Q: What does r2SCAN meta-GGA give for SrAl2P2 in P63/mmc?
A: The in-plane (ab) hole effective mass is 0.59 m0 and the hole effective mass along c is 0.11 m0.

Task: estimate the r2SCAN meta-GGA result for the Zr-Nb-Al compound Zr2NbAl2 in P4/mbm, No. 127.
Answer: plasma energy 2.49 eV, rms electron group velocity at E_F 2.40 ×10⁵ m/s, ρλ 20.4 ×10⁻¹⁶ Ω m², lowest plasma frequency ω_p 2.37 eV, highest plasma frequency ω_p in any direction 2.72 eV and resistivity scaling figure of merit ρλ for the best axis 18.2 ×10⁻¹⁶ Ω m²

Q: What does HSE06 hybrid DFT give for Rb2Sr2NpO6 (rubidium strontium neptunium oxide) in C2/m, No. 12?
A: The calculated band gap is 4.3 eV.

Q: What does r2SCAN+U+rVV10 shifted to the HSE06 gap give for K2MnCl5 (potassium manganese chloride) in I4mm, No. 107?
A: The n(0) is 1.85, the clamped-ion dielectric permittivity ε(∞) is 3.42, the index of refraction n for 589 nm light is 2.42, the Δn(λ → ∞) is 0.224, the Δn(589 nm) is 0.609 and the direct absorption edge (α = 1 μm⁻¹) is 2.15 eV.